Computed values

When Si3Sn2 [#44] (under 1.5 GPa pressure) is calculated with DFT-r2SCAN, the lattice constant a is 4.111 Å, the lattice constant b is 4.146 Å, the lattice constant c is 29.38 Å, the density is 4.267 g/cm³, the mean distance to the nearest neighbour is 2.500 Å and the shortest distance from Si to its first shell of neighbours is 2.407 Å.
Experimentally, AuIn2 (Fm-3m) has a = 6.51 Å (CaF2 type). We ran revPBE on AuIn2 [Fm-3m] and found that its lattice constant a is 6.753 Å.